Simulation summary

When tetragonal Ga₂IrRh (P4/mmm) is calculated with r2SCAN, the hull distance is 4 meV/atom, the atomisation energy per atom is 5.14 eV per atom, the electronic density of states at the Fermi level N(E_F) is 0.43 per eV per atom, the band-structure Sommerfeld coefficient γ_band is 4.04 mJ/(mol K²), the crystallographic density D_x is 13.16 g/cc and the DFT+SOC formation energy is -0.565 eV per atom.
We ran r2SCAN on La5Co19 (R-3m) and found that its hull distance is 88 meV/atom, its atomisation energy per atom is 4.50 eV per atom, its electronic density of states at the Fermi level N(E_F) is 1.00 per eV per atom, its band-structure Sommerfeld coefficient γ_band is 56.6 mJ/(mol K²) and its crystallographic density D_x is 8.24 g/cc.
We ran r2SCAN on orthorhombic Rh₃V₂Si (Cmmm) and found that its hull distance is 54 meV/atom, its atomisation energy per atom is 5.64 eV per atom, its electronic density of states at the Fermi level N(E_F) is 0.45 per eV per atom, its band-structure Sommerfeld coefficient γ_band is 6.42 mJ/(mol K²) and its crystallographic density D_x is 9.10 g/cc.
When SrPt3Ge2 (P6/mmm) is calculated with r2SCAN, the hull distance is 72 meV/atom, the atomisation energy per atom is 5.14 eV per atom, the electronic density of states at the Fermi level N(E_F) is 0.69 per eV per atom, the band-structure Sommerfeld coefficient γ_band is 9.72 mJ/(mol K²), the crystallographic density D_x is 12.11 g/cc and the DFT+SOC formation energy is -0.682 eV per atom.
We ran r2SCAN on orthorhombic IrRu₃Ti₄ (Pmmm) and found that its hull distance is 10 meV/atom, its atomisation energy per atom is 6.46 eV per atom, its electronic density of states at the Fermi level N(E_F) is 0.36 per eV per atom, its band-structure Sommerfeld coefficient γ_band is 6.72 mJ/(mol K²), its crystallographic density D_x is 9.84 g/cc and its DFT+SOC formation energy is -0.863 eV per atom.
We ran r2SCAN on orthorhombic RhNb₃N (Cmcm) and found that its hull distance is 74 meV/atom, its atomisation energy per atom is 6.64 eV per atom, its electronic density of states at the Fermi level N(E_F) is 0.76 per eV per atom, its band-structure Sommerfeld coefficient γ_band is 9.00 mJ/(mol K²) and its crystallographic density D_x is 9.00 g/cc.
When ZrCu3Zn (P21/m) is calculated with r2SCAN, the hull distance is 46 meV/atom, the atomisation energy per atom is 3.93 eV per atom, the electronic density of states at the Fermi level N(E_F) is 0.45 per eV per atom, the band-structure Sommerfeld coefficient γ_band is 5.30 mJ/(mol K²) and the crystallographic density D_x is 8.12 g/cc.
We ran r2SCAN on cubic AgPtSb (F4̄3m) and found that its hull distance is 100 meV/atom, its atomisation energy per atom is 3.89 eV per atom, its electronic density of states at the Fermi level N(E_F) is 0.46 per eV per atom, its band-structure Sommerfeld coefficient γ_band is 3.24 mJ/(mol K²), its crystallographic density D_x is 11.2 g/cc and its DFT+SOC formation energy is -0.169 eV per atom.
When triclinic MnCuTe₃ (P1̄) is calculated with r2SCAN, the hull distance is 104 meV/atom, the atomisation energy per atom is 2.97 eV per atom, the electronic density of states at the Fermi level N(E_F) is 0.55 per eV per atom, the band-structure Sommerfeld coefficient γ_band is 6.45 mJ/(mol K²), the crystallographic density D_x is 6.66 g/cc and the DFT+SOC formation energy is -0.182 eV per atom.
We ran r²SCAN+rVV10 on Cs3Ru2As3 (P21/m) and found that its hull distance is 0.0 meV/atom, its atomisation energy per atom is 3.62 eV per atom, its electronic density of states at the Fermi level N(E_F) is 0.64 per eV per atom, its band-structure Sommerfeld coefficient γ_band is 12.08 mJ/(mol K²) and its crystallographic density D_x is 5.91 g/cc.
When orthorhombic ZnRu₂La₂ (Immm) is calculated with r2SCAN, the hull distance is 61 meV/atom, the atomisation energy per atom is 4.66 eV per atom, the electronic density of states at the Fermi level N(E_F) is 0.52 per eV per atom, the band-structure Sommerfeld coefficient γ_band is 6.15 mJ/(mol K²) and the crystallographic density D_x is 8.47 g/cc.
When orthorhombic In₄Pd₂MgLa (Amm2) is calculated with r2SCAN, the hull distance is 42 meV/atom, the atomisation energy per atom is 3.54 eV per atom, the electronic density of states at the Fermi level N(E_F) is 0.40 per eV per atom, the band-structure Sommerfeld coefficient γ_band is 7.52 mJ/(mol K²) and the crystallographic density D_x is 7.74 g/cc.